Computed values

[DD-r2SCANH] high tridymite (SiO₂): computed energy gap = 10.45 eV; vs lab value: SiO2 (amorphous): band gap = 8.9 eV (approximate)
[r2SCAN+D3(BJ)] Cs2CdCl2Br2 (I4/mmm): frequency of the lowest Γ-point optical mode (negative values denote imaginary frequencies) = 40.59 cm-1, average high-frequency dielectric constant = 2.946, zero-frequency electronic refractive index (directional average) = 1.716, signed birefringence (nε − nω) = 0.005